## BiFeO3 (#7)
r2SCAN+U results
unit cell volume (10 atoms): 135.7 Å³